Simulation summary

Q: What does r²SCAN+rVV10 give for orthorhombic cadmium telluride (CdTe) (Pnma)?
A: The B_0 is 18 GPa.
Experimentally, CdTe (4-coordinated) has a bulk modulus of 42 GPa.

Task: estimate the DFT-r2SCAN result for monoclinic Mn6N (C2/m).
Answer: B_0 86 GPa

Q: What does DFT-r2SCAN give for tetragonal Ta5B2P (I4/mcm)?
A: The B_0 is 267 GPa.

Task: estimate the DFT-HSE06 result for trigonal Ga2CuNiCo (P3m1).
Answer: B_0 143 GPa

Task: estimate the DFT-r2SCAN result for NiPtZn3Sn2 (P63/mmc).
Answer: B_0 118 GPa

Task: estimate the SevenNet-0 (machine-learned potential) result for AlPO2S2 (P1).
Answer: B_0 22 GPa

Task: estimate the DFT-r2SCAN result for cubic Pd6FeTm (Fm-3m).
Answer: B_0 163 GPa

Task: estimate the SevenNet-0 (machine-learned potential) result for Ti3Ge2SiN8 (R3m).
Answer: B_0 222 GPa

Task: estimate the DFT-r2SCAN result for monoclinic Ga4Ru2Y3 (C2/m).
Answer: B_0 102 GPa

Task: estimate the DFT-r2SCAN result for monoclinic Pd8Fe2Mg (C2/m).
Answer: B_0 161 GPa

Q: What does DFT-r2SCAN give for tetragonal InYLa6 (P4/mmm)?
A: The B_0 is 29 GPa.

Q: What does DFT-r2SCAN give for monoclinic tin(IV) pyrophosphate (SnP2O7) (P2_1/c)?
A: The B_0 is 46 GPa.

Task: estimate the DFT-PBEsol result for monoclinic PtPdZr10 (C2/m).
Answer: B_0 114 GPa

Q: What does DFT-r2SCAN give for rhombohedral Zn9LaCa2 (R-3m)?
A: The B_0 is 66 GPa.

Q: What does DFT-r2SCAN give for CrBON (Pmc21)?
A: The B_0 is 188 GPa.

Task: estimate the DFT-r2SCAN result for tetragonal CuCoZr2Ge2 (I-42d).
Answer: B_0 142 GPa